Q: What does HSE06 give for a Ta self-interstitial in scheelite-type yttrium orthotantalate (remark: further charges may be stable)?
A: The transition level ε(0/1+) measured from the VBM is 4.80 eV, the transition level ε(0/1+) measured down from the CBM is 1.25 eV, the transition level ε(1-/0) measured from the VBM is 4.96 eV and the transition level ε(1-/0) measured down from the CBM is 1.09 eV.